First-principles data

[DFT-r2SCAN] orthorhombic YZn2 [Imma]: volume = 19.7 Å³/atom
[r2SCAN+rVV10] YGeSbTe4 [P21/m]: lattice thermal conductivity in its best direction at 300 K by the Boltzmann equation in r2SCAN = 3.01 W/(m K)